First-principles data

With CHGNet 0.3.0 (machine-learned potential), we obtain for VNbO4 (Pmma, no. 51) (remark: doubtful: it relaxed to a cell whose proportions differ from the given one's by over 8%) a unit-cell volume of 229.0 Å³, a number of formula units Z of 2 and a volume per atom of 19.08 Å³.

With vdW-DF-cx, we obtain for CaInBr3 (Cmcm, no. 63) a unit-cell volume (20 atoms) of 627.6 Å³ and a volume per atom of 31.38 Å³.

With PET-OMat-S (machine-learned potential), we obtain for Cu2Pb3Se3Te2 (R-3m, no. 166) a unit-cell volume (hexagonal axes) of 771.7 Å³, a number of atoms in the cell of 30 and a volume per atom of 25.72 Å³.

With DFT-PBEsol, we obtain for GaScInN3 (Cc) (remark: doubtful: it relaxed to a cell whose proportions differ from the given one's by over 8%) a unit-cell volume (24 atoms) of 326.8 Å³.

Calculations on ZrAgCu4 (F-43m) with MACE-MPA-0 (machine-learned potential) yield a unit-cell volume of 344.9 Å³ and a number of atoms in the cell of 24.

With DFT-PBE, we obtain for SrRu2Ge2 (I4/mmm, no. 139) a unit-cell volume (Z = 2) of 196.2 Å³.

With DFT (r2SCAN), we obtain for Rb2LuGaBr5Cl (P1, no. 1) a unit-cell volume of 352.1 Å³ and a number of formula units Z of 1.

With TM, we obtain for Ti2PtAl3 (R-3m, no. 166) a unit-cell volume (hexagonal axes, 18 atoms) of 277.4 Å³.